chalcopyrite InLiSe2; r2SCAN with independent particles and HSE06's gap, at 589 nm; birefringence at 589 nm (if below the direct band gap) 0.001; refractive index at 589 nm (for photon energies below the direct gap) 2.50